First-principles data

zinc blende ZnSe [F-43m]
functional: DFT-PBEsol
density: 5.341 g/cm³
mean distance to the nearest neighbour: 2.443 Å
lattice constant a: 5.641 Å
mean distance from the Se site to its 4 nearest neighbours: 2.443 Å
experiment: density 5.27 g/cm³ (zincblende), a = 5.667 Å (cubic)

Fe2RhSi [F-43m], double counting: fixed, kelvin: 1200
functional: PBEsol+DMFT at 1200 K with a fixed double counting, paramagnetic
paramagnet's gap by DMFT: 0.0 eV
paramagnet's largest lasting local moment along one axis by DMFT: 2.6 μB
largest instantaneous local moment along one axis by DMFT: 2.82 μB

ScSbSTe2 [R3m], sheet, thickness 1 layer
functional: PBE+D3(BJ)
cleavage energy: 0.65 J/m²

Sn2GeSi [P-4m2]
functional: DFT (LDA)
bulk modulus: 61 GPa

cubic PbTiO3 [Pm-3m]
functional: rSCAN
computed band gap: 1.88 eV

w-BN [P63mc]
functional: GFN1-xTB (tight binding)
hole mass (harmonic mean over directions): 0.974 m_e

WAsSe [R-3m]
functional: DFT-r2SCAN
density: 9.10 g/cm³
energy above competing phases: 58 meV/atom
cohesive energy: 4.74 eV/atom

scandium oxide hydroxide [Cmc2_1]
functional: DFT-r2SCAN
electronic permittivity by r2SCAN: 3.48

MnGa4 [Im-3m]
functional: MS2
remark: doubtful
density of states within about 0.4 eV of the Fermi level: 0.241 states/eV per atom

NdIrP [I4_1md]
functional: DFT-r2SCAN
volume: 19.9 Å³ per atom

SrCd2O3 [P-3m1]
functional: DFT-HSE06
net magnetic moment: 0.00 μB per atom

MgBiSb2 [P4/mmm]
functional: r²SCAN+rVV10
density: 7.01 g/cm³
energy above competing phases: 170 meV/atom
cohesive energy: 2.53 eV/atom
states at Fermi level: 0.39 per eV per atom

Ni3Sn-type La3Al [P6_3/mmc]
functional: DFT-PBEsol
volume: 29.3 Å³ per atom

InAlP2S8 [P222]
functional: DFT-HSE06
computed least direct gap: 3.56 eV

NiAs-type scandium monotelluride [P6_3/mmc], -2.4% axial strain in the [0001] direction
functional: DFT-PBEsol
remark: without LO-TO splitting
highest zone-center phonon frequency: 230 cm⁻¹

beryllium tungstate [I4_1/amd]
functional: DFT-PBE
net magnetic moment: 0.00 μB per atom

CaLaNiFeO6 [Pc]
functional: DFT-r2SCAN
formation energy: -2.39 eV per atom

Ta2RhAl5 [P4/mmm]
functional: DFT-r2SCAN
elastic constant C33: 245.5 GPa
elastic constant C44: 95.24 GPa
Poisson's ratio (Hill average): 0.274
longitudinal speed of sound in a polycrystal: 5.774 km/s
transverse speed of sound in a polycrystal: 3.223 km/s
elastic Debye temperature: 427.7 K

Au3Pb [Pm-3m]
functional: EAM (force field)
lowest optical phonon at the zone centre (negative if imaginary): 29.00 cm⁻¹

Cs2TiAs2 [Ibam]
functional: r²SCAN+rVV10
formation energy: -0.84 eV per atom

Hf2TiO6 [Pca2_1]
functional: DFT-HSE06
computed band gap: 4.44 eV

GaSbAl2N2As2 [P3m1], m/n superlattice, m = 1, n = 1
functional: DFT-PBEsol
volume: 18.6 Å³ per atom

tetrafluorosilane [I-43m]
functional: r²SCAN+D4
density: 2.34 g/cm³
experiment: density 2.12 g/cm³ (cubic)

SmIr2Ge2 [P4/nmm]
functional: DFT-r2SCAN
remark: 4f moments left out
net magnetic moment: 0.00 μB per atom